{"compound": "ZnRh₉V₂", "space_group": "P4/mmm, No. 123", "method": "r2SCAN", "mean Bader charge (V) [e]": 1.31, "mean Bader charge (Rh) [e]": -0.34, "mean Bader charge (Zn) [e]": 0.49}
{"compound": "Sc2Fe3Si4", "space_group": "P21/c", "method": "r2SCAN", "mean Bader charge (Sc) [e]": 1.49, "mean Bader charge (Fe) [e]": -0.29, "mean Bader charge (Si) [e]": -0.53}
{"compound": "AlSb₂Te₂BrCl₄", "space_group": "C2/c, No. 15", "method": "r²SCAN+rVV10", "mean Bader charge (Al) [e]": 2.46, "mean Bader charge (Sb) [e]": 0.84, "mean Bader charge (Te) [e]": -0.16, "mean Bader charge (Br) [e]": -0.58, "mean Bader charge (Cl) [e]": -0.81}
{"compound": "PaGaTlCl₆", "space_group": "P-31c, No. 163", "method": "r²SCAN+rVV10", "mean Bader charge (Tl) [e]": 0.80, "mean Bader charge (Ga) [e]": 0.77, "mean Bader charge (Pa) [e]": 2.48, "mean Bader charge (Cl) [e]": -0.68}
{"compound": "PdNiSrAs₂", "space_group": "I4/mmm, No. 139", "method": "r2SCAN", "mean Bader charge (Sr) [e]": 1.41, "mean Bader charge (Ni) [e]": -0.09, "mean Bader charge (Pd) [e]": -0.29, "mean Bader charge (As) [e]": -0.52}
{"compound": "Mo₃KS₃", "space_group": "P6₃/m, No. 176", "method": "r²SCAN+rVV10", "mean Bader charge (K) [e]": 0.83, "mean Bader charge (Mo) [e]": 0.76, "mean Bader charge (S) [e]": -1.04}
{"compound": "ZrHfAs", "space_group": "P-62m, No. 189", "method": "r2SCAN", "mean Bader charge (Hf) [e]": 0.87, "mean Bader charge (Zr) [e]": 1.03, "mean Bader charge (As) [e]": -1.90}
{"compound": "ReAg₃Br₆Cl₂", "space_group": "C2/m, No. 12", "method": "r²SCAN+rVV10", "mean Bader charge (Ag) [e]": 0.64, "mean Bader charge (Re) [e]": 1.50, "mean Bader charge (Br) [e]": -0.40, "mean Bader charge (Cl) [e]": -0.51}
{"compound": "chalcopyrite SnMgSb₂", "method": "r²SCAN+rVV10", "mean Bader charge (Mg) [e]": 1.54, "mean Bader charge (Sn) [e]": 0.41, "mean Bader charge (Sb) [e]": -0.97}
{"compound": "LaIr2Sn4", "space_group": "Pnma", "method": "r2SCAN", "mean Bader charge (La) [e]": 1.43, "mean Bader charge (Ir) [e]": -1.45, "mean Bader charge (Sn) [e]": 0.37}
{"compound": "Co₄MgP₁₂O₃₆", "space_group": "P1, No. 1", "method": "r²SCAN+U", "mean Bader charge (Mg) [e]": 1.78, "mean Bader charge (Co) [e]": 1.75, "mean Bader charge (P) [e]": 3.88, "mean Bader charge (O) [e]": -1.54}
{"compound": "Bi₂Sc₂Ca₂As", "space_group": "I4/mmm, No. 139", "method": "r²SCAN+rVV10", "mean Bader charge (Ca) [e]": 1.41, "mean Bader charge (Sc) [e]": 1.51, "mean Bader charge (Bi) [e]": -1.89, "mean Bader charge (As) [e]": -2.06}
{"compound": "In₃IrSr₃", "space_group": "C2/m, No. 12", "method": "r2SCAN", "mean Bader charge (Sr) [e]": 1.32, "mean Bader charge (Ir) [e]": -1.66, "mean Bader charge (In) [e]": -0.76}
{"compound": "RbUOsO6", "space_group": "Imma", "method": "r2SCAN", "mean Bader charge (Rb) [e]": 0.92, "mean Bader charge (U) [e]": 3.00, "mean Bader charge (Os) [e]": 2.47, "mean Bader charge (O) [e]": -1.07}
{"compound": "Cu₄Y₃Si₂", "space_group": "P-62m, No. 189", "method": "r2SCAN", "mean Bader charge (Y) [e]": 1.63, "mean Bader charge (Cu) [e]": -0.51, "mean Bader charge (Si) [e]": -1.43}
{"compound": "PbSnAs₂O₈", "space_group": "C2/m, No. 12", "method": "r2SCAN", "mean Bader charge (Pb) [e]": 1.57, "mean Bader charge (Sn) [e]": 2.68, "mean Bader charge (As) [e]": 2.84, "mean Bader charge (O) [e]": -1.24}
{"compound": "Rh₂Ba₇Na₃", "space_group": "Cmmm, No. 65", "method": "r2SCAN", "mean Bader charge (Na) [e]": -0.53, "mean Bader charge (Ba) [e]": 0.78, "mean Bader charge (Rh) [e]": -1.95}
{"compound": "SnCrAgCl₆", "space_group": "P312, No. 149", "method": "r²SCAN+U+rVV10", "mean Bader charge (Ag) [e]": 0.63, "mean Bader charge (Cr) [e]": 1.66, "mean Bader charge (Sn) [e]": 1.41, "mean Bader charge (Cl) [e]": -0.62}
{"compound": "Pd₅Ba₆O₁₅", "space_group": "C2, No. 5", "method": "r2SCAN", "mean Bader charge (Ba) [e]": 1.61, "mean Bader charge (Pd) [e]": 1.26, "mean Bader charge (O) [e]": -1.06}
{"compound": "Tb2Au5F21", "space_group": "P-1", "method": "r2SCAN", "mean Bader charge (Tb) [e]": 2.44, "mean Bader charge (Au) [e]": 1.59, "mean Bader charge (F) [e]": -0.61}
{"compound": "C₂₂H₁₆F₆N₄O₈S₂U", "space_group": "P-1, No. 2", "method": "r²SCAN+rVV10", "mean Bader charge (F) [e]": -0.67}
{"compound": "Li7Ba2CuN4", "space_group": "Imm2", "method": "r2SCAN", "mean Bader charge (Li) [e]": 0.85, "mean Bader charge (Ba) [e]": 1.25, "mean Bader charge (Cu) [e]": 0.15, "mean Bader charge (N) [e]": -2.14}
{"compound": "Ti2PdCu2Zn2", "space_group": "R-3m", "method": "r2SCAN", "mean Bader charge (Ti) [e]": 1.22, "mean Bader charge (Pd) [e]": -0.95, "mean Bader charge (Cu) [e]": -0.62, "mean Bader charge (Zn) [e]": -0.12}
{"compound": "RuCo₈Se₈", "space_group": "Fm-3m, No. 225", "method": "r2SCAN", "mean Bader charge (Co) [e]": 0.42, "mean Bader charge (Ru) [e]": 0.38, "mean Bader charge (Se) [e]": -0.47}